Calculated properties

BaAg(SeO3)2 (C2/c)
functional: r2SCAN meta-GGA
dNN(Se–O): 1.67 Å
dNN(Ag–O): 2.13 Å
dNN(Ba–O): 2.79 Å

Co3Mn10N13 (C2/m)
functional: r2SCAN meta-GGA
magnetization M: 0.0 Bohr magnetons per atom

C15H10Cl3NO2 (P-1)
functional: HSE06 hybrid DFT
calculated bandgap energy: 3.4 eV

AuSnAs (P3m1)
functional: rMS-RPBEl
formation energy from the elements: -0.1 eV per atom

Au2CuSi (P4/mmm)
functional: GGA-PBEsol
atomic volume: 15 Å3/atom

AuIn (P6_3/mmc)
functional: PET-OMAD-S (machine-learned potential)
elastic modulus C44: 30.69 GPa
Poisson's ratio (Hill): 0.408

Cs3Hg2CdCl9 (P-3m1)
functional: r2SCAN + SOC
hole-band spin splitting: 0.00 meV
coefficient α of the SOC-induced valence-band spin splitting: 0.00 eV Å
conduction band spin-splitting energy: 0.00 meV
conduction-band spin-splitting constant α: 0.00 eV Å

CuMgInTe3 (Cm)
functional: r2SCAN+rVV10
elastic constant C46: -4.5 GPa

BaCaMgAs2 (Cmc2_1), electron transport
functional: HSE06 + SOC
absolute Seebeck coefficient S(T = 300 K) at doping level N = 1e+18 cm⁻³: -388 uV/K
absolute Seebeck coefficient S(T = 300 K) at doping level N = 1e+19 cm⁻³: -198 uV/K
absolute Seebeck coefficient S(T = 300 K) at doping level N = 1e+20 cm⁻³: -63 uV/K
absolute Seebeck coefficient S(T = 300 K) at doping level N = 1e+21 cm⁻³: -29 uV/K

CaCuP2O7 (P-1)
functional: r2SCAN meta-GGA
distance to the convex hull: 24 meV atom⁻¹
cohesive energy (E_coh): 5.36 eV per atom
mass density: 3.59 g cm⁻³

LiPb2CeS4 (P2/m)
functional: r2SCAN meta-GGA
calculated smallest direct gap: 0.90 eV

Ca2CoO4 (Immm)
functional: r2SCAN+U
imaginary part of the interband dielectric function at 3 eV: 3.6
imaginary part of the interband dielectric function at 5 eV: 3.1

CsCl-type barium sulfide
functional: r2SCAN+rVV10
Bader partial charge averaged over Ba sites: 1.44 e
Bader partial charge averaged over S sites: -1.44 e

W3TiRh2 (Fmm2)
functional: r2SCAN meta-GGA
formation energy from the elements: 0.0 eV per atom

TiCu4Au (F-43m)
functional: r2SCAN meta-GGA
Bader partial charge averaged over Ti sites: 1.53 e
Bader partial charge averaged over Cu sites: -0.17 e
Bader partial charge averaged over Au sites: -0.85 e

CoPdZn2 (P4/mmm)
functional: r2SCAN meta-GGA
plasma frequency ωp: 5.98 eV
rms Fermi velocity ⟨v_F²⟩^(1/2): 7.89 ×10⁵ m/s
ρλ: 12.1 ×10⁻¹⁶ Ω m²
smallest intraband plasma frequency: 5.64 eV
ωp,max: 6.59 eV
resistivity × MFP along the best axis: 11.5 ×10⁻¹⁶ Ω m²

Fe2GeO5 (001) (P-1)
functional: r2SCAN meta-GGA
surface ionization potential: 6.5 eV

lithium iron arsenide (LiFeAs) (P4/nmm)
functional: r2SCAN meta-GGA
magnetization M: 0.0 Bohr magnetons per atom

vanadium pentoxide (V2O5) (Cc), manganese incorporated on the vanadium sublattice (Mn_V), on the 4a site, fractional coordinates 0, 0.13, 0
functional: r2SCAN with HSE06 band edges
no. of unpaired e⁻ (charge +2): 0.00
no. of unpaired e⁻ (charge +1): 1
no. of unpaired e⁻ (charge 0): 2
no. of unpaired e⁻ (charge -1): 3
no. of unpaired e⁻ (charge -2): 4

ScMnPt2 (P4/mmm)
functional: r2SCAN meta-GGA
elastic constant C11: 230 GPa
elastic constant C12: 105 GPa
elastic constant C13: 141 GPa
elastic constant C33: 255 GPa
elastic constant C44: 92.9 GPa
elastic constant C66: 71.6 GPa

CsCuNpS3 (Cmcm)
functional: r2SCAN+rVV10
elastic constant C44: 16.7 GPa
elastic constant C55: 30.9 GPa
elastic constant C66: 20.5 GPa

Ce2CrIrP2O2 (P-4m2)
functional: r2SCAN meta-GGA
number of electrons in occupied 5d states per Ce atom: 1.6
Ce 5d-band center vs. EF (occupied states): -4.67 eV
number of electrons in occupied 4f states per Ce atom: 1.1
Ce 4f-band center vs. EF (occupied states): -1.19 eV
number of electrons in occupied 3d states per Cr atom: 5.1
Cr 3d-band center vs. EF (occupied states): -2.51 eV

Mg2Mn4Se4TeS (Cm)
functional: M06-SX
electron effective mass: 0.17 m_0

Sr2Zn2Sb3 (C2/m)
functional: r2SCAN+rVV10
shear modulus G: 27.2 GPa
Young's modulus: 67.9 GPa
lateral contraction ratio ν: 0.25
mass density: 5.59 g cm⁻³
bulk modulus of elasticity: 44.3 GPa
universal anisotropy index A^U: 0.36